Computed values

## Ti2FePt (No. 123)
r²SCAN results
unit cell volume (4 atoms): 56.30 Å³

## bcc indium
PET-OMat-S (machine-learned potential) results
volume of the unit cell: 55.31 Å³
number of atoms in the cell: 2

## Li2SrTa2O7 (I4/mmm)
MACE-MPA-0 (machine-learned potential) results
unit cell volume (24 atoms): 296.7 Å³
volume per atom: 12.36 Å³

## Pt2As2N (No. 164)
r²SCAN results
conventional cell volume (Z = 1): 89.80 Å³

## MgZnSn (No. 186)
PET-MAD-S 1.6 (machine-learned potential) results
volume of the conventional unit cell: 126.2 Å³
number of atoms in the cell: 6

## Ta2Ti2BiSb (No. 107)
PBEsol results
unit-cell volume: 241.7 Å³
number of atoms in the cell: 12

## Cs2MgCdBr6 (No. 225)
PET-MAD-S 1.6 (machine-learned potential) results
unit cell volume: 1300 Å³
number of formula units Z: 4
volume per atom: 32.51 Å³

## Na2S4O6·2H2O (No. 5)
r2SCAN+rVV10 results
conventional cell volume: 459.0 Å³
number of formula units Z: 2
volume per atom: 12.75 Å³